Simulation summary

With r²SCAN+rVV10 with HSE06 band edges, we obtain for Nb on Mo's site in WMoSe4 [Cmm2] (in the growth that favours it most) a formation energy (EF = Eg/2) of -0.35 eV. Calculations on a fluorine monovacancy in rhombohedral SmOF (samarium oxyfluoride) [R-3m, #166] (in the growth regime where the defect forms most readily) with r²SCAN with HSE06 band edges (remark: further charges may be stable) yield a formation energy (EF = Eg/2) of -1.14 eV.